Crystal	Space group	System	Functional	Remark	Result
Mn2RhSe4	C2/m	-	DFT-r2SCAN	-	rigidity modulus 24.8 GPa; Young's modulus 66.9 GPa; Poisson ratio (ν) 0.35; density 6.45 g/cm³; bulk modulus of elasticity 74.7 GPa; universal anisotropy factor AU 2.9
SrLaCrO4	I4mm	T/K = 300	r²SCAN+U	-	phonon thermal conductivity in the a direction inside one 100 nm grain 4.2 W m⁻¹ K⁻¹; intragranular κ_lat along the b axis (grain size 100 nm) 4.2 W m⁻¹ K⁻¹; c-axis κph within one 100 nm crystallite 3.7 W m⁻¹ K⁻¹
antimony trisulfide (100) (Pnma) on top of bismuth sulfide (100) (Pnma)	-	-	r²SCAN+rVV10 with HSE06 band edges	-	valence band offset ΔEv (positive if lower in Bi2S3) 0.324 eV
NiTi3S6	P-31c	-	DFT-r2SCAN	-	mean force-constant self-term for Ni 66 N/m; mean force-constant self-term for Ti 131 N/m; mean force-constant self-term for S 146 N/m
InAsF6	R-3	electrons	HSE06+SOC	-	Seebeck coefficient at 600 K and a carrier concentration of 1e+18 cm⁻³ -649 uV/K; Seebeck coefficient at 600 K and a carrier concentration of 1e+19 cm⁻³ -451 uV/K; Seebeck coefficient at 600 K and a carrier concentration of 1e+20 cm⁻³ -258 uV/K; Seebeck coefficient at 600 K and a carrier concentration of 1e+21 cm⁻³ -97 uV/K
LaRuPdSi2	I-4m2	99Ru Mössbauer spectrum	DFT-r2SCAN	-	chemical isomer shift of Ru relative to ruthenium metal -0.37 mm/s; nuclear quadrupole coupling constant of ruthenium -0.40 mm/s; Vzz(Ru) -5.22 ×10²¹ V/m²; Ru-site field-gradient asymmetry parameter 0.00
Ni9CuAl2	P4/mmm	-	DFT-r2SCAN	-	Al quadrupolar coupling constant CQ (absolute value) 0.506 MHz; maximum aluminum nuclear quadrupole resonance (NQR) frequency 0.152 MHz
Pb2TbUS6	R3	-	r²SCAN+rVV10 shifted to the HSE06 gap	4f levels left out	theoretical blueshift of the absorption onset from the bandgap 0.29 eV; photon energy at which the direct absorption coefficient reaches 10 μm⁻¹ 2.68 eV; linear absorption coefficient (direct transitions, 589 nm) 0.00 per μm; ideal solar conversion efficiency of a 0.5 micron thick PV cell without phonon-assisted absorption 11.5 %
BaMgIn2Ge	Imm2	-	DFT-r2SCAN	-	dip position in the reflection spectrum 620 nm; reflectance at the dip 51 %
CrCoRu2	P4/mmm	-	r²SCAN+SOC	-	Co orbital moment for magnetization along the c axis 0.062 μB; local orbital moment on Cr for spin quantisation along the a axis -0.004 μB; local orbital moment on Co for spin quantisation along the a axis 0.068 μB
BaMgAg4Zn2	R-3m	-	DFT-r2SCAN	-	ε″ (interband, 3 eV) 7.3; ε″ (interband, 5 eV) 3.4
Ti6GaAl	P-6m2	-	DFT-r2SCAN	-	unscreened Drude ħω_p 1.60 eV; lowest of the three principal unscreened plasma energies 1.41 eV; lowest-energy plasmon 16.22 eV; absorptance averaged over the solar spectrum in the opaque limit 41 %; daylight transmittance of a 10 nm film 20 %; width of the hyperbolic frequency range 0.00 eV